{"compound": "trigonal BiSrKCl6", "space_group": "P-31c", "method": "r²SCAN+rVV10", "isochoric heat capacity (50 K) [J/(mol K)]": 100.8, "isochoric heat capacity (100 K) [J/(mol K)]": 166.5, "isochoric heat capacity (200 K) [J/(mol K)]": 206.1, "isochoric heat capacity (298 K) [J/(mol K)]": 216.0, "isochoric heat capacity (600 K) [J/(mol K)]": 222.3, "isochoric heat capacity (1000 K) [J/(mol K)]": 224.1}